| Formula | Space group | Theory | Remark | Result |
|---|---|---|---|---|
| rhombohedral LiBi2OsO6 | R3 | hybrid DFT (HSE06) | - | total magnetic moment 0.00 μB per formula unit |
| monoclinic Bi3RhZrIr3O14 | C2 | DFT (r2SCAN) | the magnetic order is undecided | total spin moment per formula unit 0.4 μB |
| CeEuV2O8 | I-4m2 | DFT (r2SCAN) | - | net moment per formula unit 7.00 μB |
| orthorhombic SrCaMn2O5 | Pmmm | revPBE | another spin order may be lower | magnetic moment 6.81 μB/formula unit |
| NaSrAs | P-62m | HSEsol | - | net magnetic moment 0.00 μB/formula unit |
| cubic FeRuRhSi | F-43m | DFT (r2SCAN) | - | magnetic moment 4.61 μB per formula unit |
| Rb4IrO4 | C2/m | SCAN0 | other calculations of this phase find no net moment | magnetic moment per formula unit 3.00 μB |
| V3Co4Be7Si | Fm-3m | DFT (r2SCAN) | the magnetic order is undecided | net magnetic moment 0.49 μB per formula unit |
| triclinic Li4InF7 | P-1 | DFT (r2SCAN) | - | net moment per formula unit 0.00 μB |
| rhombohedral Co7Pt6 | R-3m | PBEsol+SOC | - | total magnetic moment 14.81 μB per formula unit |
| rhombohedral VTiNbS6 | R3 | r²SCAN+D3(BJ) | another spin order may be lower | net magnetic moment 1.83 μB/formula unit |
| orthorhombic Co2NiPtGe2Si2 | Pmm2 | r²SCAN+rVV10 | another spin order may be lower | net magnetic moment per formula unit 1.04 μB |
| trigonal ZrBrCl | P-3m1 | vdW-DF-cx | - | total magnetic moment 0.00 μB per formula unit |
| PdPt3 | Pm-3n | DFT-PBE | - | magnetic moment per formula unit 0.00 μB |
| monoclinic CuCdBS3 | C2 | HSEsol | - | total magnetic moment per formula unit 0.00 μB |
| Fe31Si | Fm-3m | DFT (r2SCAN) | - | total magnetic moment per formula unit 80.16 μB |